First-principles data

At the r2SCAN+U level, K2CrCl5·H2O (Pnma) shows a Cv (T = 50 K) of 79 J/(mol K), a Cv (T = 100 K) of 145 J/(mol K), a Cv (T = 200 K) of 201 J/(mol K), a Cv (T = 298 K) of 222 J/(mol K), a Cv (T = 600 K) of 244 J/(mol K) and a Cv (T = 1000 K) of 255 J/(mol K).
At the PBEsol+DMFT level, ZrRuAg₂ (#123) shows a Sommerfeld coefficient of 1.252 mJ/(mol K²).
At the r2SCAN+rVV10 level, BaSrAu₂Sb₂ (#164) shows an energy above the convex hull of 0.0 meV/atom, an atomization energy per atom of 3.93 eV per atom, a total DOS at the Fermi energy of 0.03 per eV per atom, a bare Sommerfeld coefficient of 0.42 mJ/(mol K²), a mass density of 8.21 g/cm³ and a ΔH_f (incl. SOC) of -1.036 eV per atom.
At the r²SCAN level, Ca₂Pt₄SnGe₃ (#115) shows an energy above the convex hull of 35 meV/atom, an atomization energy per atom of 4.99 eV per atom, a total DOS at the Fermi energy of 0.42 per eV per atom, a bare Sommerfeld coefficient of 9.9 mJ/(mol K²), a mass density of 10.17 g/cm³ and a ΔH_f (incl. SOC) of -0.789 eV per atom.
At the r2SCAN+rVV10 level, La₈As₃PSe₄ (#166) shows an energy above the convex hull of 1 meV/atom, an atomization energy per atom of 5.70 eV per atom, a total DOS at the Fermi energy of 0.41 per eV per atom, a bare Sommerfeld coefficient of 15.5 mJ/(mol K²) and a mass density of 6.12 g/cm³.
According to r²SCAN, TiVRu₂ (#123) has a mean coefficient of linear thermal expansion at T = 300 K of 7.304 ×10⁻⁶ K⁻¹, a thermodynamic Grüneisen parameter γ_th at 300 K of 1.946, a heat capacity C_p at 300 K of 95.72 J/(mol K) and an entropy at 298.15 K of 115.40 J/(mol K).
At the r²SCAN level, Ca₂CoGa₃ (#194) shows an energy above the convex hull of 86 meV/atom, an atomization energy per atom of 3.30 eV per atom, a total DOS at the Fermi energy of 0.42 per eV per atom, a bare Sommerfeld coefficient of 6.00 mJ/(mol K²) and a mass density of 5.15 g/cm³.
According to r²SCAN, Ga₃AlP₄ (#215) has a V(300 K) of 20.49 Å^3/atom, a density ρ at T = 300 K of 3.65 g/cm³, a static-lattice bulk modulus of 88 GPa, an inverse compressibility at 0 K of 87 GPa, an inverse compressibility at 300 K of 86 GPa and an isobaric heat capacity at 300 K of 172.0 J/(mol K).
At the r2SCAN+U level, CaCoFeF6 (P42nm) shows a vibrational contribution to the entropy at 50 K of 17.1 J/(mol K), a vibrational contribution to the entropy at 100 K of 63.0 J/(mol K), a vibrational contribution to the entropy at 200 K of 155.7 J/(mol K), a vibrational contribution to the entropy at 298 K of 228.6 J/(mol K), a vibrational contribution to the entropy at 600 K of 373.5 J/(mol K) and a vibrational contribution to the entropy at 1000 K of 485.1 J/(mol K).
According to r²SCAN, Ni₃AgSb₈ (#148) has an energy above the convex hull of 68 meV/atom, an atomization energy per atom of 3.18 eV per atom, a total DOS at the Fermi energy of 0.32 per eV per atom, a bare Sommerfeld coefficient of 8.9 mJ/(mol K²), a mass density of 8.01 g/cm³ and a ΔH_f (incl. SOC) of -0.075 eV per atom.
According to r²SCAN, Y3Ir3Ga (Cmcm) has an energy above the convex hull of 8 meV/atom, an atomization energy per atom of 6.14 eV per atom, a total DOS at the Fermi energy of 0.52 per eV per atom, a bare Sommerfeld coefficient of 8.68 mJ/(mol K²), a mass density of 10.5 g/cm³ and a ΔH_f (incl. SOC) of -0.900 eV per atom.
At the r²SCAN level, CaPtSn (#189) shows an energy above the convex hull of 42 meV/atom, an atomization energy per atom of 4.63 eV per atom, a total DOS at the Fermi energy of 0.40 per eV per atom, a bare Sommerfeld coefficient of 2.79 mJ/(mol K²), a mass density of 8.88 g/cm³ and a ΔH_f (incl. SOC) of -0.934 eV per atom.
At the r²SCAN level, amorphous Ni63Ir28P9 (remark: a learned potential made the glass; some cells are partly ordered) shows a vibrational entropy at 300 K of 3.90 k_B per atom and a zero-point vibrational energy of 34.5 meV/atom.
According to r²SCAN, Co3Ge (P63/mmc) has an energy above the convex hull of 117 meV/atom, an atomization energy per atom of 4.45 eV per atom, a total DOS at the Fermi energy of 0.86 per eV per atom, a bare Sommerfeld coefficient of 8.16 mJ/(mol K²) and a mass density of 9.18 g/cm³.
According to PBEsol+DMFT, Co₂Pt₂Cu₃ (#12) has a Sommerfeld coefficient of 206.64 mJ/(mol K²).
At the r²SCAN level, TiIr₆Zn₅ (#71) shows an energy above the convex hull of 39 meV/atom, an atomization energy per atom of 4.98 eV per atom, a total DOS at the Fermi energy of 0.35 per eV per atom, a bare Sommerfeld coefficient of 10.1 mJ/(mol K²), a mass density of 15.45 g/cm³ and a ΔH_f (incl. SOC) of -0.388 eV per atom.